First-principles data

We ran the study of doping limits (r²SCAN+rVV10, against HSE06's band edges) on Ge15Si8 (space group Pm-3n) and found that its lowest Fermi level attainable by p-type doping, referenced to the VBM is -0.29 eV, its n-type pinning energy below the CBM is -0.44 eV and its larger of the n-type and p-type doping limits is -0.29 eV.
When Ca2PbO4 (calcium orthoplumbate) (space group Fd-3m, #227) is calculated with the study of doping limits (r²SCAN, against HSE06's band edges), the lowest Fermi level attainable by p-type doping, referenced to the VBM is 1.69 eV and the n-type pinning energy below the CBM is -0.91 eV.